PdPt<sub>3</sub>Ga<sub>2</sub> (space group Pmc2<sub>1</sub>) by DFT-r2SCAN => energy above the convex hull 0.0 meV/atom, atomisation energy per atom 5.08 eV/atom, electronic DOS g(E<sub>F</sub>) 0.41 per eV per atom, γ<sub>bare</sub> 5.88 mJ/(mol K²), density 15.51 g/cm^3, energy of formation including the spin-orbit interaction -0.578 eV/atom
Ra4IrI4 (space group C2/m) by r2SCAN+rVV10 => energy above the convex hull 53 meV/atom, atomisation energy per atom 3.60 eV/atom, electronic DOS g(E<sub>F</sub>) 0.30 per eV per atom, γ<sub>bare</sub> 6.30 mJ/(mol K²), density 6.27 g/cm^3, energy of formation including the spin-orbit interaction -1.339 eV/atom
ScNiGe (space group Pnma) by r2SCAN, harmonic => band-edge frequency ratio f<sub>upper</sub>/f<sub>lower</sub> of the first phononic bandgap calculated with r2SCAN (1 if no gap exists) 1, ZPVE (r²SCAN) 34.3 meV/atom, r2SCAN phonon entropy S<sub>ph</sub>(298 K) 90.9 J/(mol K)
LiCr<sub>5</sub>Te<sub>8</sub> (space group F-43m) by r2SCAN+rVV10 => energy above the convex hull 46 meV/atom, atomisation energy per atom 3.38 eV/atom, electronic DOS g(E<sub>F</sub>) 0.18 per eV per atom, γ<sub>bare</sub> 6.0 mJ/(mol K²), density 5.80 g/cm^3, energy of formation including the spin-orbit interaction -0.488 eV/atom